First-principles data

Within r2SCAN, Mo₄Al₃ [I4/mmm, tetragonal] is found to have a saturation magnetisation μ_0M_s of 0.038 T and a Fermi-level spin polarization of 3 %.
Within r2SCAN+rVV10, CaEuH₂I₂ [P4mm, tetragonal] is found to have a saturation magnetisation μ_0M_s of 0.56 T.
CrFe₂Zn [Cmm2, orthorhombic] was studied in r2SCAN, where its saturation magnetisation μ_0M_s equals 1.08 T and its Fermi-level spin polarization equals 15 %.
Ti27CuP16 [Cm] was studied in r2SCAN, where its saturation magnetisation μ_0M_s equals 0.023 T and its Fermi-level spin polarization equals 2 %.